First-principles data

Calculations on Ba₄AgF₁₀ (space group R3̄m) with DFT (r2SCAN) yield a TC of 1.5 K, a mean-field ordering temperature of 3.2 K, a Curie–Weiss temperature of 3.2 K and a magnon bandwidth W of 2.5 meV.
Calculations on ScCrTaO6 (space group P42nm) with r²SCAN+U yield a TC of 37 K, a mean-field ordering temperature of 48 K, a Curie–Weiss temperature of 48 K, a magnon bandwidth W of 21 meV, a quadratic spin-wave dispersion coefficient of 54 meV Å² and an exchange stiffness of 0.43 pJ/m.
Calculations on ZrNi₄Rh (space group F4̄3m) with DFT (r2SCAN) yield a TC of 261 K, a mean-field ordering temperature of 340 K, a Curie–Weiss temperature of 340 K and a magnon bandwidth W of 624 meV.
With DFT (r2SCAN), we obtain for YHg₂ (space group P6/mmm) a TC of 76 K, a mean-field ordering temperature of 104 K, a Curie–Weiss temperature of 104 K and a magnon bandwidth W of 392 meV.